Crystal & Space group & Theory & Result \\
\hline
YPtSi₂ & Cmcm & r²SCAN & E_hull 0.0 meV atom⁻¹; E_coh 5.83 eV/atom; total density of states (TDOS) at EF 0.30 per eV per atom; γ_bare 2.80 mJ/(mol K²); crystal density 7.82 g/cm^3; energy of formation including the spin-orbit interaction -1.048 eV/atom \\
YZn₆Ga₂ & P4/mmm & r²SCAN & E_hull 48 meV atom⁻¹; E_coh 2.32 eV/atom; total density of states (TDOS) at EF 0.21 per eV per atom; γ_bare 4.41 mJ/(mol K²); crystal density 7.03 g/cm^3 \\
Nb₄ZrC₄ & I4/m & PBEsol+DMFT & Sommerfeld coefficient γ 10.521 mJ/(mol K²) \\
Re₂VS₄Se₂ & P3m1 & PBEsol+DMFT & Sommerfeld coefficient γ 30.906 mJ/(mol K²) \\
Ca₄AsP₂ & I4̄2d & r²SCAN & E_hull 68 meV atom⁻¹; E_coh 3.85 eV/atom; total density of states (TDOS) at EF 0.77 per eV per atom; γ_bare 12.74 mJ/(mol K²); crystal density 2.92 g/cm^3 \\
Mg₂PdGa & P2₁/m & r²SCAN & E_hull 35 meV atom⁻¹; E_coh 3.06 eV/atom; total density of states (TDOS) at EF 0.30 per eV per atom; γ_bare 2.84 mJ/(mol K²); crystal density 5.28 g/cm^3 \\
AgCuSbTe₃ & P2₁/m & r2SCAN+rVV10 & E_hull 48 meV atom⁻¹; E_coh 2.99 eV/atom; total density of states (TDOS) at EF 0.42 per eV per atom; γ_bare 5.88 mJ/(mol K²); crystal density 7.01 g/cm^3; energy of formation including the spin-orbit interaction -0.046 eV/atom \\
A15 Nb3Si & Pm-3n & r²SCAN & molar heat capacity at constant volume at 50 K 24.4 J/(mol K); molar heat capacity at constant volume at 100 K 61.2 J/(mol K); molar heat capacity at constant volume at 200 K 86.8 J/(mol K); molar heat capacity at constant volume at 298 K 93.6 J/(mol K); molar heat capacity at constant volume at 600 K 98.0 J/(mol K); molar heat capacity at constant volume at 1000 K 99.2 J/(mol K) \\
NiRh₄Zn₂Ge & P4/mmm & r²SCAN & E_hull 34 meV atom⁻¹; E_coh 4.55 eV/atom; total density of states (TDOS) at EF 0.28 per eV per atom; γ_bare 5.28 mJ/(mol K²); crystal density 10.65 g/cm^3 \\
Y5Si4 & Pnma & r²SCAN & molar heat capacity at constant volume at 50 K 54.9 J/(mol K); molar heat capacity at constant volume at 100 K 133.2 J/(mol K); molar heat capacity at constant volume at 200 K 191.7 J/(mol K); molar heat capacity at constant volume at 298 K 208.8 J/(mol K); molar heat capacity at constant volume at 600 K 220.5 J/(mol K); molar heat capacity at constant volume at 1000 K 223.2 J/(mol K) \\
Ni₉InSn₂ & P4/mmm & PBEsol+DMFT & Sommerfeld coefficient γ 45.55 mJ/(mol K²) \\
Ni2P5O15 & P2/c & r2SCAN+U & S_vib(50 K) 24 J/(mol K); S_vib(100 K) 88 J/(mol K); S_vib(200 K) 229 J/(mol K); S_vib(298 K) 352 J/(mol K); S_vib(600 K) 642 J/(mol K); S_vib(1000 K) 895 J/(mol K) \\
Mg2Ir3Ge2 & R-3m & r²SCAN & E_hull 56 meV atom⁻¹; E_coh 5.07 eV/atom; total density of states (TDOS) at EF 0.44 per eV per atom; γ_bare 7.28 mJ/(mol K²); crystal density 11.55 g/cm^3; energy of formation including the spin-orbit interaction -0.399 eV/atom \\
La₃Pd₄P₄ & Immm & r²SCAN & E_hull 39 meV atom⁻¹; E_coh 5.06 eV/atom; total density of states (TDOS) at EF 0.34 per eV per atom; γ_bare 8.8 mJ/(mol K²); crystal density 7.45 g/cm^3 \\
Sr₂Pd₄Sb₃ & Cmce & r²SCAN & E_hull 79 meV atom⁻¹; E_coh 3.84 eV/atom; total density of states (TDOS) at EF 0.34 per eV per atom; γ_bare 7.29 mJ/(mol K²); crystal density 8.06 g/cm^3; energy of formation including the spin-orbit interaction -0.765 eV/atom \\
Sc6Ni5Sn & Cmmm & r²SCAN & E_hull 79 meV atom⁻¹; E_coh 4.68 eV/atom; total density of states (TDOS) at EF 0.69 per eV per atom; γ_bare 19.6 mJ/(mol K²); crystal density 5.63 g/cm^3; energy of formation including the spin-orbit interaction -0.454 eV/atom \\